Na2CuCrF7 (space group Pnma); r2SCAN+U; ΔHf -2.75 eV/atom